Task: estimate the GGA-PBEsol result for tetragonal Ba2 O1 Te1 [#129] ((001) biaxial strain, ε$_∥$ = -3%, ε$_⊥$ = 0).
Answer: photon energy at which the absorption coefficient reaches 10 μm⁻¹ 2.754 eV, reflectivity at 589 nm 22.14 %, n at 589 nm 2.760, 589 nm extinction coefficient 0.201, n at 193 nm 1.933 and 193 nm extinction coefficient 1.820

Task: estimate the mBJ result for CaHF [F-43m].
Answer: photon energy at which the absorption coefficient reaches 10 μm⁻¹ 7.399 eV, reflectivity at 589 nm 4.023 %, n at 589 nm 1.502, 589 nm extinction coefficient 0.000, n at 193 nm 1.742 and 193 nm extinction coefficient 0.000

Q: What does PBE0 give for tetragonal Ba1 Mg2 Sb2 [#139]?
A: The photon energy at which the absorption coefficient reaches 10 μm⁻¹ is 2.764 eV, the reflectivity at 589 nm is 31.00 %, the n at 589 nm is 3.512, the 589 nm extinction coefficient is 0.058, the n at 193 nm is 1.071 and the 193 nm extinction coefficient is 2.418.

Task: estimate the TM result for rhombohedral O12 Sc6 Te1 [#148].
Answer: photon energy at which the absorption coefficient reaches 10 μm⁻¹ 4.849 eV, reflectivity at 589 nm 14.35 %, n at 589 nm 2.220, 589 nm extinction coefficient 0.000, n at 193 nm 2.621 and 193 nm extinction coefficient 1.324

Q: What does GW (G0W0 from r2SCAN) give for orthorhombic Au2 Ge1 S4 Sr1 [#23]?
A: The photon energy at which the absorption coefficient reaches 10 μm⁻¹ is 3.273 eV, the reflectivity at 589 nm is 22.70 %, the n at 589 nm is 2.820, the 589 nm extinction coefficient is 0.019, the n at 193 nm is 2.389 and the 193 nm extinction coefficient is 1.756.